Simulation summary

Q: What does DFT-PBEsol give for KLaAs (Imm2) (at 2 GPa)?
A: The V/N is 28.7 Å³/atom.

Task: estimate the r²SCAN+U result for Pb₃Mg₂GeV₂O₁₂ (I4₁/acd).
Answer: V/N 13.2 Å³/atom